At the r²SCAN+rVV10 level, Ba2GeN (Pnma, #62) shows a spontaneous magnetization of 0.042 T and a spin polarization P at the Fermi energy of -20 %.
According to r2SCAN, SiO2/Si(110):B_Si, interface site, abrupt model (at a coverage of 1.59 × 10¹⁴ atoms cm⁻²) (remark: a nearly equal site gives another shift; energies inside the insulator are largely the cost of charging the slab; an idealized interface; this method failed its lab check) has an E(Si site, interior of Si) − E(main interface site) of 0.07 eV, an energy change on moving the impurity from the main interface site to a lattice site in the fifth silicon atomic layer of 0.07 eV, an energy at the substitutional site in the third Si atomic layer relative to the main interface site of 0.02 eV, a solute energy relative to the main interface site (Si site, second atomic layer on the Si side) of 0.00 eV, a relative energy when substituting for Si in the first Si atomic layer (main interface site = 0) of 0.38 eV and a dopant energy on the Si sublattice deep inside SiO2, relative to the primary interface site of 2.93 eV.
At the HSE06+D3 level, ordered Sb2S0.5Te2.5 (C2/m, #12) shows a theoretical smallest direct gap of 0.259 eV.
At the r²SCAN+rVV10 level, cobalt(III) bromide (CoBr3) (C2/m, #12) (in the IrBr3 lattice) (remark: without LO-TO splitting) shows a highest optical phonon frequency at Γ of 289 cm⁻¹.
At the r2SCAN level, La2PdZn4Si3 (P-4m2) shows an average imaginary part of the interband relative permittivity (800–2500 nm) of 27.
At the rVV10 level, ordered Sn0.5Ge0.5Se2 (C2/m, #12) shows a ΔHf of -0.18 eV per atom.
According to r²SCAN+rVV10 with HSE06 band edges, a Mg-on-In substitution in CdInPS (R3m, #160) (growth conditions most conducive to defect formation) has a formation energy with the Fermi level at midgap of 1.23 eV.
According to r2SCAN, La2RhCuGe2 (P-6m2, #187) has a volume per atom of 22.4 Å3/atom.
According to r2SCAN, BaAg2RuF8 (P2/m, #10) has a magnetic moment per atom of 0.00 μB per atom.
At the r2SCAN level, C on O's site next to Hf on In's site in bixbyite In2O3 (Ia-3) shows a metastable trap level Et − Ev (+3/+4) of 1.08 eV and a metastable trap level Et − Ev (0/+1) of 1.49 eV.
At the r²SCAN with HSE06 band edges level, a Cd vacancy in Rb2Cd(SeO3)2 (R-3m, #166) (growth conditions most conducive to defect formation) (remark: further charges may be stable) shows a formation energy with the Fermi level at midgap of 0.59 eV.
At the r2SCAN level, LaRhGe (I41md) shows an elastic tensor component C11 of 140 GPa, an elastic tensor component C12 of 62.3 GPa, an elastic tensor component C13 of 93.7 GPa, an elastic tensor component C33 of 161 GPa, an elastic tensor component C44 of 17.4 GPa and an elastic tensor component C66 of 19.6 GPa.
According to r2SCAN, K2Cu2GeS4 (P2/c) has a static dielectric constant κ of 10.9.
At the r²SCAN+rVV10 level, Mo2SiSe2S4 (P-3m1) shows a density ρ of 4.93 g/cm3, an atomisation energy per atom of 4.63 eV per atom and a N(EF) of 0.034 per eV per atom.
At the SevenNet-l3i5 (machine-learned potential) level, ScPtCo4 (F-43m, #216) shows a lowest ω_opt(Γ) (< 0 if imaginary) of 80.27 cm⁻¹.
According to HSE06, Mg4NiBi (C2/c, #15) has a theoretical E_gap of 0.00 eV.